Computed values

When Y3NiGa10 (Pmmm) is calculated with DFT-r2SCAN, the ΔE_hull is 0.0 meV/atom, the atomization energy per atom is 3.84 eV/atom, the density of states at the Fermi level is 0.22 per eV per atom, the unrenormalized Sommerfeld coefficient γ0 is 7.3 mJ/(mol K²) and the crystallographic density Dx is 6.50 g/cm3.
When Sc4Nb2In3C3 (C2/c) is calculated with DFT-r2SCAN, the ΔE_hull is 10 meV/atom, the atomization energy per atom is 5.60 eV/atom, the density of states at the Fermi level is 0.49 per eV per atom, the unrenormalized Sommerfeld coefficient γ0 is 13.9 mJ/(mol K²) and the crystallographic density Dx is 5.94 g/cm3.
When YScI4 (P2/m) is calculated with r2SCAN+rVV10, the ΔE_hull is 57 meV/atom, the atomization energy per atom is 3.75 eV/atom, the density of states at the Fermi level is 0.53 per eV per atom, the unrenormalized Sommerfeld coefficient γ0 is 7.44 mJ/(mol K²), the crystallographic density Dx is 5.10 g/cm3 and the formation enthalpy with spin-orbit coupling is -1.334 eV/atom.
We ran PBEsol+DMFT on LuNb2Al4 (I4/mmm) and found that its electronic specific-heat coefficient γ is 7.553 mJ/(mol K²).